First-principles data

Ge2Mg2N3P [C2]
functional: DFT-PBEsol
one-third of the trace of the high-frequency dielectric tensor: 6.723
mean linear expansion coefficient α at 300 K: 4.696 ×10⁻⁶ K⁻¹
Grüneisen parameter at 300 K: 0.705
Cp(300 K): 152.24 J/(mol K)
entropy at 298.15 K: 145.68 J/(mol K)
isotropically averaged refractive index n(λ → ∞): 2.593